Al2Pd8Ge in C2/m, No. 12 by DFT (r2SCAN) → C46 6.1 GPa
ordered Mg0.5Zn0.5Se in P3m1, No. 156 by DFT (r2SCAN) (remark: signs depend on the cell's orientation) → d22 (SHG) -8.35 pm/V, d33 (SHG) -7.10 pm/V, d31 (SHG) 4.36 pm/V
MnEu2H6 in Fm-3m, No. 225 by DFT (r2SCAN) → 1s orbital population per H atom (occupied states) 1.1, occupied H 1s band center relative to the valence band maximum -4.68 eV
C14H13AgF6N5P in P-1, No. 2 by r²SCAN+rVV10 → Vzz at the Ag nucleus -22.0 ×10²¹ V/m², silver electric field gradient (EFG) asymmetry parameter 0.18, Vzz at the P nucleus -0.178 ×10²¹ V/m², phosphorus electric field gradient (EFG) asymmetry parameter 0.43
MnAl2O4 spinel in Fd-3m by DFT (PBEsol) → Mn spin magnetic moment ms 3.81 Bohr magnetons; vs lab value: ordered moment 3.91 μB (cubic, for Mn, 4.2 K)
Ga2MoTi2 in P4/mbm, No. 127, (101) slab, film 12.1 angstroms in thickness by DFT (PBEsol) → surface energy γ 2.24 J m-2
Mn2InC in P63/mmc by DFT (r2SCAN) → highest spin moment in any atom-centred sphere 2.45 Bohr magnetons, average spin splitting within 1 eV below the valence band maximum 0.018 eV, average spin splitting within 1 eV above the conduction band minimum 0.026 eV, maximum current spin polarization 0.0 %, energy of the most stable non-altermagnetic spin configuration with respect to the most stable altermagnetic one 14 meV per magnetic atom
CrMgSe2 in P4/mmm, No. 123 by DFT (r2SCAN) → DOS(EF) 0.20 per eV per atom
PdAg3F6 in Fmmm, No. 69 by hybrid DFT (HSE06) → theoretical energy band gap 1.76 eV
Pt2CuGe in Fmmm by DFT (r2SCAN) → lightness (L*) 78, color coordinate a* 0.00, colour coordinate b* -1, colour coordinate C* (CIELAB) 1
Y3SeBr4Cl3 in P3m1, No. 156 by r²SCAN+rVV10 → theoretical 1L band gap 3.82 eV, theoretical lowest single-layer direct bandgap 3.84 eV
Ag2IrMg8 in Immm, No. 71 by DFT (r2SCAN) → DOS(EF) (with SOC) 0.31 per eV per atom